Calculated properties

Ni2Ba3O6 (space group I4/mmm, tetragonal), biaxially strained by -1.6% in the (100) plane | PBEsol+DMFT | electronic heat capacity coefficient γ: 58.05 mJ/(mol K²)
Ni2YSi2 (space group I4/mmm, tetragonal) | PBEsol+DMFT | electronic heat capacity coefficient γ: 8.990 mJ/(mol K²)
molybdenum diselenide (MoSe2) (space group P-3m1, trigonal), keeping the NbSe2 lattice | PBEsol+DMFT | electronic heat capacity coefficient γ: 3.927 mJ/(mol K²)
TiCo4Ge3 (space group I4/mmm), -2.4% biaxial strain in the (001) plane | PBEsol+DMFT | electronic heat capacity coefficient γ: 40.736 mJ/(mol K²)
Y5CoPd4 (space group P4/mmm) | PBEsol+DMFT | electronic heat capacity coefficient γ: 24.21 mJ/(mol K²)
Tl5FeY (space group I4/mmm, tetragonal) | PBEsol+DMFT | electronic heat capacity coefficient γ: 41.174 mJ/(mol K²)
Cu3BaO4 (space group Cmmm, orthorhombic) | PBEsol+DMFT | electronic heat capacity coefficient γ: 24.440 mJ/(mol K²)
RhIr (space group R-3m, rhombohedral) | PBEsol+DMFT | electronic heat capacity coefficient γ: 6.190 mJ/(mol K²)
AlCoIrTi (space group F-43m, cubic), P = 4 GPa | PBEsol+DMFT | electronic heat capacity coefficient γ: 20.732 mJ/(mol K²)
CuTi3N2 (space group P6_3/mmc, hexagonal), keeping the Ti3ZnN2 lattice | PBEsol+DMFT | electronic heat capacity coefficient γ: 13.704 mJ/(mol K²)
VPdNi2Ge2 (space group P4mm), at 15 GPa | PBEsol+DMFT | electronic heat capacity coefficient γ: 24.108 mJ/(mol K²)
Fe2Ta3 (space group I4/mmm, tetragonal) | PBEsol+DMFT | electronic heat capacity coefficient γ: 80.90 mJ/(mol K²)